Computed values

Substitutional aluminum on the titanium site in TiSiO4 (F-43m) (growth conditions giving the lowest defect formation energy) was studied in r²SCAN with HSE06 band edges (remark: further charges may be stable), where its E_form at the VBM (q = -1) equals 3.24 eV. The (010) surface of La3In2Ga2 (C2/m) (6.2 Å film) was studied in DFT-HSE06, where its DOS within ~0.2 eV of EF equals 0.601 states/eV per atom.